Computed values

Formula	Space group	Functional	Number of electrons in occupied 3d states per Sc atom	Centre of gravity of the occupied Sc 3d states with respect to the Fermi energy [eV]	Number of electrons in occupied 4d states per Rh atom	Centre of gravity of the occupied Rh 4d states with respect to the Fermi energy [eV]	Number of electrons in occupied 2p states per B atom	Centre of gravity of the occupied B 2p states with respect to the Fermi energy [eV]
Sc3RhB7	Cmcm	DFT-r2SCAN	1.8	-2.85	7.9	-4.66	2.6	-4.62